{"formula": "perovskite NdO₃Rh", "sg": "#62", "xc": "DFT-r2SCAN", "remark": "4f levels left out", "energy above hull [meV/atom]": 0.0, "density [g/cm³]": 8.05}
{"formula": "Fr₂MoBr₆ (francium molybdenum bromide)", "sg": "#225", "xc": "r²SCAN+U+rVV10", "electron effective mass [m_e]": 4.80}
{"formula": "Dy₄GaS₉Sb", "sg": "#41", "xc": "DFT-r2SCAN", "electrons per atom (filled shells, Sb 5p)": 2.4, "electrons per atom (filled shells, S 3p)": 4.7, "band centre from the valence band top (filled shells, S 3p) [eV]": -2.05}
{"formula": "LaIr3Sn2", "sg": "P6/mmm", "xc": "DFT-r2SCAN", "field gradient Vzz (La) [×10²¹ V/m²]": 4.39, "field gradient's asymmetry (La)": 0.00, "quadrupole coupling size (La) [MHz]": 21.9, "highest NQR line (La) [MHz]": 4.68, "field gradient Vzz (Sn) [×10²¹ V/m²]": -14.6, "field gradient's asymmetry (Sn)": 0.00}
{"formula": "As₃Sc₈SeTe₄", "sg": "#166", "xc": "DFT-r2SCAN", "plasma frequency [eV]": 3.10, "rms Fermi velocity [×10⁵ m/s]": 4.22, "resistivity times mean free path [×10⁻¹⁶ Ω m²]": 23.1, "lowest plasma frequency [eV]": 2.16, "highest plasma frequency [eV]": 3.48, "resistivity times mean free path along best axis [×10⁻¹⁶ Ω m²]": 18.6}
{"formula": "ZrAl₈C₇ (zirconium aluminum carbide)", "sg": "#166", "xc": "HSE06 + SOC", "hole mass in the heaviest direction [m_e]": 4.7, "hole density of states mass [m_e]": 2.7, "effective density of valence states at 300 K [per cm³]": 1.1e+20}
{"formula": "MgTe", "sg": "P42/mnm", "case": "at 0.5 GPa", "xc": "DFT-r2SCAN", "remark": "without LO-TO splitting", "highest zone-center phonon [cm-1]": 281}
{"formula": "Fm3̄m Ir(111) deposited on P3̄m1 SrMg₂N₂(0001)", "xc": "r²SCAN+rVV10 with HSE06 band edges", "remark": "this method failed a lab check: a barrier's change between two metals on one substrate", "electron barrier [eV]": 2.11, "hole barrier [eV]": 0.838}